According to DFT-r2SCAN, Zr₃HfN₄ (I4/mmm) has a ΔEf of -1.9 eV/atom.
According to DFT-HSE06, SnPb₂Br₆ (C2/m) has a calculated bandgap energy of 2.5 eV.
According to DFT-r2SCAN, Ag2Co2SnSe5 (C2) has a maximum altermagnetic spin splitting of 0.32 eV, a mean altermagnetic band splitting of 0.061 eV and a stabilization energy of the best altermagnetic state over the best non-altermagnetic state of 7.9 meV per magnetic atom.
At the r2SCAN+rVV10 level, In₂TeS (Pmmn) shows an incompressibility of 24 GPa.
At the EAM (force field) level, NiPtFe₂ (P4/mmm) shows a mean atomic volume of 12 Å³ per atom.
At the r2SCAN+U level, BaLaTi2O6 (Fm-3m) shows a mean atomic volume of 13 Å³ per atom.
At the DFT-PBEsol level, HfNb₂CN₂ (I4/mmm) shows a mass per unit volume of 10.16 g/cm³, an average distance from each atom to its closest neighbor of 2.213 angstrom, a lattice parameter along the a axis of 3.153 angstrom, a c of 13.30 angstrom and a Nb-site bond length averaged over the 6 nearest neighbours of 2.225 angstrom.
According to DFT-PBEsol, ScMg₄Na (F4̄3m) (uniaxially strained by +2.4% along [111], zero transverse strain) has an average distance from each atom to its closest neighbor of 3.135 angstrom, a minimum first-shell distance around Sc of 3.482 angstrom and a distance from Sc to its farthest first-shell neighbor of 3.720 angstrom.